Formula & Symmetry & System & Method & Remark & Result \\
\hline
rubidium hypophosphite (RbH$_2$PO$_2$) & Pnma & n-type carriers & r2SCAN + SOC & - & 600 K Seebeck coefficient when doped to 1e+18 carriers per cubic centimeter -681 uV/K; 600 K Seebeck coefficient when doped to 1e+19 carriers per cubic centimeter -483 uV/K; 600 K Seebeck coefficient when doped to 1e+20 carriers per cubic centimeter -287 uV/K; 600 K Seebeck coefficient when doped to 1e+21 carriers per cubic centimeter -111 uV/K \\
R3m NiS(11-20) on Fm-3m TaC(100) & - & - & r2SCAN+rVV10 & - & work of separation per unit area 2.08 J m⁻²; closest atomic contact across the interface 1.90 Å; V$_{CPD}$ 2.08 eV \\
Mg$_2$GaCrN$_4$ & Pmn2$_1$ & - & r2SCAN & - & electron occupation of the 4s subshell per gallium atom 0.8; centroid of the occupied Ga 4s PDOS (E$_{VBM}$ = 0) -9.33 eV; electron occupation of the 4p subshell per gallium atom 1.0; centroid of the occupied Ga 4p PDOS (E$_{VBM}$ = 0) -4.65 eV; electron occupation of the 3d subshell per chromium atom 4.2; centroid of the occupied Cr 3d PDOS (E$_{VBM}$ = 0) -4.05 eV \\
Nb$_3$Mo(PO$_4$)$_6$ & R3 & - & r2SCAN+U & - & principal EFG component V$_{zz}$ at the Mo site 0.49 ×10²¹ V/m²; asymmetry parameter η of the Mo EFG tensor 0.00; magnitude of C$_Q$(Mo) 0.258 MHz; highest-frequency Mo NQR line 0.077 MHz \\
AgTe2 & C2/m & neutral Ag vacancy & r2SCAN+rVV10 & - & vacancy-induced Δμ$_{tot}$ 0.00 Bohr magnetons \\
SrSnSi & C2/m & - & r2SCAN & - & perceptual lightness L* 76; a* -1; CIELAB b* 0.00; chroma in the CIE L*a*b* colour space 1 \\
Sc$_3$AsSe$_2$ & Immm & - & r2SCAN & - & N_3d(E$_F$) of Sc in states/(eV·Sc atom) 0.86; N_4s(E$_F$) of As in states/(eV·As atom) 0.003; N_4p(E$_F$) of As in states/(eV·As atom) 0.059; N_4p(E$_F$) of Se in states/(eV·Se atom) 0.062 \\
Sc4Al3GaO12 & P-1 & - & r2SCAN & - & lowest ω$_{opt}$(Γ) (< 0 if imaginary) 136.1 cm-1 \\
TaCoNi$_2$ & I4/mmm & - & SevenNet-l3i5 (machine-learned potential) & - & lowest ω$_{opt}$(Γ) (< 0 if imaginary) 125.6 cm-1 \\
W3MoSe2S6 & P-6m2 & - & r2SCAN+rVV10 & - & principal EFG component V$_{zz}$ at the Mo site -8.15 ×10²¹ V/m²; asymmetry parameter η of the Mo EFG tensor 0.00; magnitude of C$_Q$(Mo) 4.33 MHz; highest-frequency Mo NQR line 1.30 MHz; principal EFG component V$_{zz}$ at the Se site -6.80 ×10²¹ V/m²; asymmetry parameter η of the Se EFG tensor 0.00 \\
Mg$_2$ZnCrN$_4$ & I-42m & - & r2SCAN & without LO-TO splitting & maximum zone-center phonon frequency (no LO-TO splitting) 860 cm-1 \\
CsKYb2P2 & P4mm & - & r2SCAN+rVV10 & - & Bader partial charge averaged over Cs sites 0.63 e; Bader partial charge averaged over K sites 0.74 e; Bader partial charge averaged over Yb sites 1.32 e; Bader partial charge averaged over P sites -2.00 e \\
copper dialuminide (CuAl$_2$) & P2/m & - & r2SCAN & - & electronic DOS in a window of about ±0.2 eV centered on the Fermi energy 0.271 states/eV per atom; unscreened plasma energy averaged over polarisation directions 8.096 eV; ρ$_{0λ}$ averaged over transport directions 8.812 10⁻¹⁶ Ω m² \\
CaPdCuGa & R3m & - & r2SCAN & - & electron occupation of the 4d subshell per palladium atom 9.4; occupied Pd 4d band centre relative to E$_F$ -3.39 eV; electron occupation of the 3d subshell per copper atom 9.8; occupied Cu 3d band centre relative to E$_F$ -3.11 eV; electron occupation of the 4s subshell per gallium atom 1.4; occupied Ga 4s band centre relative to E$_F$ -6.76 eV \\
SrZnGe$_2$ & Cmcm & - & r2SCAN+rVV10 & - & decomposition energy (negative if stable) 43 meV/atom; crystal binding energy relative to isolated atoms 3.39 eV atom⁻¹ \\
Ti4CrMoCo2 & P4/mmm & - & vdW-DF-C09 & - & net spin moment 0.13 μB per atom \\